Calculated properties

Calculations on HfSi₂(010) grown on BaSrTi₂O₆(110) [perovskite (100)] with r²SCAN+rVV10 yield a shortest distance across of 2.09 Å and an interface dipole of 0.12 eV.
As measured, Ta on ZnO has a Schottky barrier for electrons of 0.3 eV (300 K, n-type; average where reported values spread). Calculations on a film of Ta on ZnO(101̄0) with r²SCAN with HSE06 band edges (remark: this method failed its lab check) yield an electron barrier of -0.15 eV and a hole barrier of 2.65 eV.
As measured, CdSiAs2 (I-42d) has a density of 5.12 g/cm³ (chalcopyrite, 298 K, X-ray). With r2SCAN, we obtain for chalcopyrite cadmium silicon arsenide a density of 5.03 g/cm³, an energy above competing phases of -48 meV/atom and a cohesive energy of 3.07 eV/atom.
Calculations on UTl₂O₂S₂ [#12] with r²SCAN+rVV10 yield a hole density of states mass of 1.4 m_e, an effective density of valence states at 300 K of 4e+19 per cm³ and a distance to the next valence band of 0.00 eV.
Calculations on amorphous Co₅Cu₃₀Ir₁₃Ti₅₂ alloy with r2SCAN (remark: a learned potential made the glass) yield a density of 8.097 g/cm³, a mean coordination of 12.373, a mean bond length of 2.760 Å and a formation energy of -0.244 eV/atom.
Calculations on ZnSiP [#12] with r²SCAN shifted to the HSE06 gap yield a refractive index at long wavelengths of 3.28, an electronic permittivity of 10.8, a refractive index at 589 nm of 3.70, a birefringence at long wavelengths of 0.427, a birefringence at 589 nm of 0.734 and an onset of direct absorption at 1 per μm of 1.41 eV.
Calculations on Pt₂Co₇La₃ [#166] with r2SCAN yield a states at the Fermi level per eV per atom of its element (La 5d) of 0.24, a states at the Fermi level per eV per atom of its element (La 4f) of 0.042, a states at the Fermi level per eV per atom of its element (Co 3d) of 0.32 and a states at the Fermi level per eV per atom of its element (Pt 5d) of 0.096.
With r2SCAN, we obtain for Fe₆TaP₄ [#187] a resistivity times mean free path along worst axis of 51.6 ×10⁻¹⁶ Ω m².
With r2SCAN, we obtain for SnPbGe3Si3 [Pm] a shortest distance from Pb to its first shell of neighbours of 2.663 Å and a longest distance from Pb to its first shell of neighbours of 2.825 Å.
Calculations on AlPt₁₂Mo₃ [#123] (keeping the Cr₃Pt₁₂Al lattice) with r2SCAN yield a density of states within about 0.4 eV of the Fermi level of 0.711 states/eV per atom, a spin polarisation near the Fermi level of 41.25 % and a largest spin moment on one atom of 1.759 μB.
With r2SCAN, we obtain for LiPaAsO [P4/nmm] an interband ε2 (3 eV) of 13 and an interband ε2 (5 eV) of 4.6.
With r2SCAN, we obtain for La2Ru [Pnma] a unscreened plasma energy of free electrons of 1.97 eV, a least unscreened plasma energy over polarisations of 1.64 eV, a lowest plasmon of 10.74 eV, a sunlight absorbed by an opaque piece of 45 %, a daylight through a 10 nm film of 22 % and a width of hyperbolic range of 0.00 eV.